RbCuMnTe2 (space group I-4m2)
functional: DFT (r2SCAN)
volume of the conventional unit cell (10 atoms): 293.2 Å³

CrSc₃O₆ (space group #148)
functional: optB88-vdW
volume of the conventional unit cell (hexagonal axes, Z = 6): 685.2 Å³

InSiTe3 (space group P-31m)
functional: r2SCAN+rVV10
volume of the conventional unit cell (10 atoms): 312.8 Å³

Mg3Ag4Ga (space group Immm)
functional: DFT (r2SCAN)
volume of the conventional unit cell (16 atoms): 284.6 Å³

SnMoTe₄ (space group #156)
functional: rev-vdW-DF2
volume of the conventional unit cell (6 atoms): 178.2 Å³
volume per atom: 29.70 Å³

GdInO₃ (gadolinium indate) (space group #185)
functional: DFT (r2SCAN)
volume of the conventional unit cell (Z = 6): 432.0 Å³
volume per atom: 14.40 Å³

VTiLa₂O₆ (space group #14)
functional: DFT (r2SCAN)
volume of the conventional unit cell: 244.6 Å³
number of atoms in the cell: 20

Nb3TiC2Ge2 (space group P3m1)
functional: SevenNet-l3i5 (machine-learned potential)
volume of the conventional unit cell: 115.1 Å³
number of formula units Z: 1

U₂PN₂ (space group #164)
functional: DFT (r2SCAN)
volume of the conventional unit cell (Z = 1): 82.60 Å³
volume per atom: 16.52 Å³

Co₃Li₆O₇ (space group #162)
functional: DFT (r2SCAN)
volume of the conventional unit cell: 149.0 Å³
number of atoms in the cell: 16

CuAgSi (space group #187)
functional: DFT (r2SCAN)
volume of the conventional unit cell (3 atoms): 43.97 Å³
volume per atom: 14.66 Å³

hexagonal trilithium antimonide (space group #194)
functional: PET-OMAD-S (machine-learned potential)
volume of the conventional unit cell (8 atoms): 153.9 Å³

PtLi₂Na₂O₄ (space group #8)
functional: r2SCAN+rVV10
volume of the conventional unit cell (18 atoms): 208.8 Å³

Mg2V3O8 (space group P63mc)
functional: hybrid DFT (HSE06)
volume of the conventional unit cell (Z = 2): 273.0 Å³

Ga₂BeO₄ (space group #62)
functional: DFT (r2SCAN)
volume of the conventional unit cell (Z = 4): 263.2 Å³
volume per atom: 9.400 Å³

InCaPTe (space group #186)
functional: r2SCAN+rVV10
volume of the conventional unit cell (8 atoms): 227.0 Å³
volume per atom: 28.37 Å³

BeHg₃S₄ (space group #121)
functional: r2SCAN+rVV10
volume of the conventional unit cell (Z = 2): 353.3 Å³

NbMg₄S₄O (space group #8)
functional: MACE-MPA-0 (machine-learned potential)
volume of the conventional unit cell: 326.1 Å³
number of atoms in the cell: 20

Re₂VAl (space group #216)
functional: DFT (PBEsol)
volume of the conventional unit cell (Z = 4): 224.2 Å³
volume per atom: 14.01 Å³

RaNH (space group #107)
functional: DFT (PBEsol)
volume of the conventional unit cell: 111.1 Å³
number of atoms in the cell: 6

Zn₂HgAg₂ (space group #127)
functional: r2SCAN+rVV10
volume of the conventional unit cell: 167.6 Å³
number of atoms in the cell: 10
volume per atom: 16.76 Å³

pyrite-type CdSe2 (space group Pa-3)
functional: r2SCAN+rVV10
volume of the conventional unit cell: 292.7 Å³
number of atoms in the cell: 12

HfAl₂CaO₆ (space group #123)
functional: DFT (LDA)
volume of the conventional unit cell (10 atoms): 93.64 Å³

ZnLa₂Ca (space group #71)
functional: DFT (PBEsol)
volume of the conventional unit cell (Z = 2): 238.2 Å³

TaZrF₆ (space group #225)
functional: DFT (PBEsol)
volume of the conventional unit cell: 564.2 Å³
number of atoms in the cell: 32

Cd₄PbS₃Se₂ (space group #160)
functional: DFT (PBEsol)
volume of the conventional unit cell (hexagonal axes, Z = 3): 831.8 Å³

SnHfTe₂S₂ (space group #10)
functional: DFT (LDA)
volume of the conventional unit cell: 156.2 Å³
number of formula units Z: 1

Nb₃SeBr₆Cl (space group #156)
functional: r2SCAN+rVV10
volume of the conventional unit cell (Z = 1): 279.6 Å³
volume per atom: 25.42 Å³

TiVMoCo (space group Imm2)
functional: hybrid DFT (HSE06)
volume of the conventional unit cell: 106.8 Å³
number of atoms in the cell: 8

SnHf₃Se₈ (space group #10)
functional: PET-MAD-S 1.6+D3(BJ) (machine-learned potential)
volume of the conventional unit cell (Z = 1): 305.6 Å³

Lu₄CO₃ (space group #221)
functional: MACE-MPA-0 (machine-learned potential)
volume of the conventional unit cell (Z = 1): 107.9 Å³

WLiSbO₆ (space group #60)
functional: DFT (r2SCAN)
volume of the conventional unit cell: 408.6 Å³
number of atoms in the cell: 36